formula  symmetry  method  result
Zintl phase TlNa  -  optB86b-vdW  unit-cell volume (Z = 8) 428.3 Å³
orthorhombic ZnMgS2  #31  r²SCAN+rVV10  unit-cell volume 167.0 Å³; number of formula units Z 2; volume per atom 20.88 Å³
rhombohedral LuTlTe2  #166  r²SCAN+rVV10  unit-cell volume (hexagonal axes) 395.5 Å³; number of atoms in the cell 12; volume per atom 32.96 Å³
orthorhombic CrTi4Sr5O15  #65  PBE+U  unit-cell volume 608.5 Å³; number of atoms in the cell 50
triclinic HgCdPb4S4Se2  #1  PET-OMat-S (machine-learned potential)  unit-cell volume 336.8 Å³; number of formula units Z 1
trigonal AlGa4InP6  #156  LDA  unit-cell volume 247.0 Å³; number of formula units Z 1
alpha-Zr  -  PET-OMAD-S (machine-learned potential)  unit-cell volume (2 atoms) 44.92 Å³; volume per atom 22.46 Å³
Hf9WFe3P  P63/mmc  GGA-PBE  unit-cell volume 517.2 Å³; number of formula units Z 2; volume per atom 18.47 Å³
Cu3TaS4  Pmn21  r²SCAN  unit-cell volume (16 atoms) 300.2 Å³
Cu12NbO4(PO4)3  P3m1  r²SCANh  unit-cell volume 377.6 Å³; number of formula units Z 1
tetragonal VZrTbO6  #129  r²SCAN  unit-cell volume (18 atoms) 232.9 Å³
cubic PtLaSb  #216  r²SCAN+rVV10  unit-cell volume 315.6 Å³; number of formula units Z 4
orthorhombic BiRhSr  #62  r²SCAN  unit-cell volume 301.9 Å³; number of formula units Z 4; volume per atom 25.16 Å³
hexagonal Al7Rh5Sc6  #193  r²SCAN  unit-cell volume 598.7 Å³; number of atoms in the cell 36; volume per atom 16.63 Å³
tetragonal Tl2CaSiSe4  #121  GGA-PBEsol  unit-cell volume 426.9 Å³; number of formula units Z 2
TiWAu  P-3m1  r²SCAN+rVV10  unit-cell volume (6 atoms) 96.63 Å³
tetragonal AuPt2  #139  r²SCAN+rVV10  unit-cell volume (6 atoms) 95.41 Å³; volume per atom 15.90 Å³
alpha-BiB3O6  #5  HSE06+D3  unit-cell volume (Z = 2) 220.4 Å³
SrO  Pm-3m  r²SCAN  unit-cell volume (2 atoms) 29.88 Å³
triclinic Ni9O10  #2  r²SCAN+U  unit-cell volume 179.0 Å³; number of atoms in the cell 19
orthorhombic Mn8Ge  #69  r²SCAN  unit-cell volume (36 atoms) 531.7 Å³
rhombohedral PbZrCaSrO6  #146  vdW-DF2  unit-cell volume (hexagonal axes, 30 atoms) 457.0 Å³; volume per atom 15.23 Å³
tetragonal Pt2Sr2BBr2  #139  r²SCAN  unit-cell volume 335.9 Å³; number of atoms in the cell 14
tetragonal CrB  I41/amd  SevenNet-l3i5 (machine-learned potential)  unit-cell volume 133.9 Å³; number of atoms in the cell 16